[r2SCAN] CrSi4P4 in P1: convex hull distance ΔE_hull = 36 meV per atom, atomization energy per atom = 4.18 eV per atom, density of states at the Fermi level = 0.21 per eV per atom, bare electronic specific heat coefficient γ = 4.50 mJ/(mol K²), volumetric mass density = 3.11 g/cm³
[PBEsol+DMFT] Pt2PdNi3 in P3m1, No. 156: γ_el = 73.80 mJ/(mol K²)
[r2SCAN] PtAu2Ga2Sn2 in C2/m, No. 12: convex hull distance ΔE_hull = 95 meV per atom, atomization energy per atom = 3.78 eV per atom, density of states at the Fermi level = 0.36 per eV per atom, bare electronic specific heat coefficient γ = 6.02 mJ/(mol K²), volumetric mass density = 11.22 g/cm³, formation energy with SOC = -0.247 eV per atom
[r2SCAN] Sc2IrPdGa4 in Amm2: convex hull distance ΔE_hull = 11 meV per atom, atomization energy per atom = 4.63 eV per atom, density of states at the Fermi level = 0.49 per eV per atom, bare electronic specific heat coefficient γ = 9.28 mJ/(mol K²), volumetric mass density = 8.29 g/cm³, formation energy with SOC = -0.793 eV per atom
[r2SCAN] HfTi2Zn3 in P4/mmm, No. 123: convex hull distance ΔE_hull = 29 meV per atom, atomization energy per atom = 3.59 eV per atom, density of states at the Fermi level = 0.24 per eV per atom, bare electronic specific heat coefficient γ = 3.36 mJ/(mol K²), volumetric mass density = 8.12 g/cm³, formation energy with SOC = -0.229 eV per atom
[r²SCAN+rVV10] amorphous Si71Zr23P6 oxide (remark: a learned potential made the glass; the cells have voids): vibrational entropy at 300 K = 1.88 k_B per atom, zero-point energy = 96.5 meV per atom
[r2SCAN] Au4InSb3 in Cmmm: convex hull distance ΔE_hull = 41 meV per atom, atomization energy per atom = 3.03 eV per atom, density of states at the Fermi level = 0.41 per eV per atom, bare electronic specific heat coefficient γ = 7.84 mJ/(mol K²), volumetric mass density = 11.42 g/cm³, formation energy with SOC = -0.064 eV per atom
[PBEsol+DMFT] HfZrNbS6 in P312: γ_el = 12.942 mJ/(mol K²)
[r2SCAN] Sr3Pd3Ag in Cmcm, No. 63: convex hull distance ΔE_hull = 14 meV per atom, atomization energy per atom = 3.49 eV per atom, density of states at the Fermi level = 0.39 per eV per atom, bare electronic specific heat coefficient γ = 6.44 mJ/(mol K²), volumetric mass density = 6.44 g/cm³
[r2SCAN] rock-salt ScP in Fm-3m, No. 225: average linear thermal expansion coefficient at 300 K = 9.273 10⁻⁶/K, macroscopic Grüneisen parameter at 300 K = 1.460, Cp (300 K) = 44.60 J/(mol K), absolute entropy at 298.15 K = 46.22 J/(mol K)
[r2SCAN] SrMg2N2 in P-3m1, No. 164: lowest Γ-point phonon frequency excluding acoustic modes (imaginary reported as negative) = 139.9 cm⁻¹, average linear thermal expansion coefficient at 300 K = 10.63 10⁻⁶/K, CTE perpendicular to c at 300 K = 9.221 10⁻⁶/K, linear thermal expansion coefficient parallel to the c axis at 300 K = 13.44 10⁻⁶/K, macroscopic Grüneisen parameter at 300 K = 1.417, Cp (300 K) = 101.60 J/(mol K)
[r2SCAN] Sr4Mg3Rh2 in C2/m, No. 12: convex hull distance ΔE_hull = 47 meV per atom, atomization energy per atom = 2.80 eV per atom, density of states at the Fermi level = 0.65 per eV per atom, bare electronic specific heat coefficient γ = 13.77 mJ/(mol K²), volumetric mass density = 3.80 g/cm³
[r2SCAN] amorphous W0.51Y0.2Al0.17Ta0.12 (remark: a learned potential made the glass; some cells are partly ordered): vibrational entropy at 300 K = 4.47 k_B per atom, zero-point energy = 28.3 meV per atom
[PBEsol+DMFT] NbPt2 in Immm: γ_el = 4.005 mJ/(mol K²)
[r²SCAN+rVV10] amorphous Ge0.28Te0.17Se0.55 (remark: a learned potential made the glass): vibrational entropy at 300 K = 5.02 k_B per atom, zero-point energy = 26.6 meV per atom
[PET-OMAD-S (machine-learned potential)] GaAlAsN in P3m1, No. 156: absolute entropy at 298.15 K = 99.84 J/(mol K)
[PBEsol+DMFT] MgSc2Fe in P4/mmm, No. 123, (001) biaxial strain, ε = -2%: γ_el = 5.324 mJ/(mol K²)
[r2SCAN] Pt2AuZn3 in P4/mmm, No. 123: convex hull distance ΔE_hull = 8 meV per atom, atomization energy per atom = 3.69 eV per atom, density of states at the Fermi level = 0.25 per eV per atom, bare electronic specific heat coefficient γ = 3.54 mJ/(mol K²), volumetric mass density = 14.78 g/cm³, formation energy with SOC = -0.472 eV per atom
[r2SCAN] ZrNi6Zn5 in P2/m, No. 10: convex hull distance ΔE_hull = 50 meV per atom, atomization energy per atom = 3.68 eV per atom, density of states at the Fermi level = 0.43 per eV per atom, bare electronic specific heat coefficient γ = 12.2 mJ/(mol K²), volumetric mass density = 8.63 g/cm³
[r²SCAN+U] Zn3Mn9O16 in P-4m2: isochoric heat capacity C_V at T = 50 K = 59 J/(mol K), isochoric heat capacity C_V at T = 100 K = 196 J/(mol K), isochoric heat capacity C_V at T = 200 K = 414 J/(mol K), isochoric heat capacity C_V at T = 298 K = 532 J/(mol K), isochoric heat capacity C_V at T = 600 K = 650 J/(mol K), isochoric heat capacity C_V at T = 1000 K = 680 J/(mol K)
[r2SCAN] SrMg7Al5 in Imm2, No. 44: convex hull distance ΔE_hull = 21 meV per atom, atomization energy per atom = 2.52 eV per atom, density of states at the Fermi level = 0.37 per eV per atom, bare electronic specific heat coefficient γ = 11.2 mJ/(mol K²), volumetric mass density = 2.35 g/cm³
[r2SCAN] BiIn2TaO8 in Cmmm, No. 65: 50 K vibrational entropy = 20 J/(mol K), 100 K vibrational entropy = 70 J/(mol K), 200 K vibrational entropy = 170 J/(mol K), 298 K vibrational entropy = 256 J/(mol K), 600 K vibrational entropy = 438 J/(mol K), 1000 K vibrational entropy = 584 J/(mol K)
[r²SCAN+rVV10] Cd3ZnTe4 in I-42m, No. 121: 50 K vibrational entropy = 76.8 J/(mol K), 100 K vibrational entropy = 168.0 J/(mol K), 200 K vibrational entropy = 290.4 J/(mol K), 298 K vibrational entropy = 366.4 J/(mol K), 600 K vibrational entropy = 504.0 J/(mol K), 1000 K vibrational entropy = 605.6 J/(mol K)
[r2SCAN] NaTm(SO4)2 in P21/m, No. 11: isochoric heat capacity C_V at T = 50 K = 42 J/(mol K), isochoric heat capacity C_V at T = 100 K = 97 J/(mol K), isochoric heat capacity C_V at T = 200 K = 158 J/(mol K), isochoric heat capacity C_V at T = 298 K = 197 J/(mol K), isochoric heat capacity C_V at T = 600 K = 257 J/(mol K), isochoric heat capacity C_V at T = 1000 K = 282 J/(mol K)